Within r2SCAN + spin-orbit coupling, tetragonal V4WMn3 in #123 is found to have a magnetocrystalline anisotropy constant of -1.45 MJ/m³ and a magnetic anisotropy energy (MAE) of -0.14 meV per magnetic atom.